Simulation summary

Calculations on K4Cd4As2BiSb (I4mm, no. 107) (-2.4% isotropic strain within the (110) plane) with HSE06 yield a calculated minimum direct energy gap of 0.547 eV, an E_strain of 6.764 meV per atom and a mean in-plane normal stress in the tension-positive convention of -1.565 GPa.

Calculations on IrNiP (P4/nmm, no. 129) with PBEsol+DMFT yield a largest lasting magnetic moment of any d shell in the paramagnetic regime of 0.022 μB, a largest equal-time local magnetic moment of any d shell of 0.970 μB and a quasiparticle mass renormalization of 1.094.

Calculations on LaCo2AsN (Cmcm, no. 63) with r2SCAN yield a single-crystal elastic constant C44 of 69.7 GPa, a single-crystal elastic constant C55 of 90.5 GPa and a single-crystal elastic constant C66 of 79.3 GPa.

With r2SCAN, we obtain for Ca3Zn2Sn4 (C2/m, no. 12) a formation enthalpy of -0.54 eV atom⁻¹.

With HSE06+SOC, we obtain for electron carriers in TiIrZnAl (F-43m, no. 216) a thermopower S with 1e+18 carriers/cm³ at 900 K of 76 μV K⁻¹, a thermopower S with 1e+19 carriers/cm³ at 900 K of -250 μV K⁻¹, a thermopower S with 1e+20 carriers/cm³ at 900 K of -382 μV K⁻¹ and a thermopower S with 1e+21 carriers/cm³ at 900 K of -201 μV K⁻¹.

With optB86b-vdW, we obtain for NbMoSeTe3 (P3m1, no. 156) an electronic density of states near the Fermi level (within about 0.4 eV) of 0.565 states/eV per atom.

With r2SCAN, we obtain for MgBeO2 (I-42d, no. 122) a formation enthalpy of -2.83 eV atom⁻¹.

With HSE06, we obtain for Ca2Ag3F8 (C2/m, no. 12) a magnitude of the largest Ag magnetic moment within atomic spheres of 0.31 μB.

With r2SCAN+SOC, we obtain for p-type conduction in ZrSn2Se4 (Pbam, no. 55) (remark: The undoped crystal's own electrons and holes change the coefficient by 10 μV/K or more up to 10¹⁸ per cm³ at 600 K and up to 10¹⁹ at 900 K, and the second set's often at heavier doping and lower temperature too. Those values hang on the gap, and on giving electrons and holes the same relaxation time. r2SCAN usually makes a gap too narrow. HSE06 gives these bands a gap of 0.99 eV) a thermopower S with 1e+18 carriers/cm³ at 900 K of 44 μV K⁻¹, a thermopower S with 1e+19 carriers/cm³ at 900 K of 353 μV K⁻¹, a thermopower S with 1e+20 carriers/cm³ at 900 K of 257 μV K⁻¹ and a thermopower S with 1e+21 carriers/cm³ at 900 K of 96 μV K⁻¹.

With r2SCAN+rVV10 and r2SCAN, we obtain for CsGeI3 (R3m) (remark: signs depend on the cell's orientation) a piezoelectric matrix element e15 (stress-charge form) of -0.50 C/m², a piezoelectric matrix element e22 (stress-charge form) of 0.15 C/m², a piezoelectric matrix element e31 (stress-charge form) of -0.29 C/m² and a piezoelectric matrix element e33 (stress-charge form) of -0.64 C/m².

Calculations on Rb2BaMo2O8 (R-3m, no. 166) with r2SCAN yield a bulk modulus B of 38 GPa.

With r2SCAN+rVV10, we obtain for Sn2O3 (R-3, no. 148) a magnetic moment of 0.00 μ_B/atom.

With r2SCAN, we obtain for CuTi(PO4)2 (P2_1/m, no. 11) a b-axis hole mass mh,b of 23 m_e.

Calculations on the (113) surface of Ba2LaB18 (P4/mmm) (ending in 9 B over Ba2La) with r2SCAN yield a surface energy γ of 1.85 J/m2.

With r2SCAN+rVV10, we obtain for IF7 (Aea2) a splitting of the top two valence bands of 0.00 eV.

With HSE06, we obtain for scheelite-type SrMoO4 (I4_1/a, no. 88) an ε∞ of 3.33, an index of refraction (n) of 1.83, a Δn of 0.001, a sub-gap reflectivity R of 0.085 and an αel of 9.16 Å³ per formula unit. When SrMoO4 (I41/a) is measured, the refractive index is 1.91 (at 589 nm).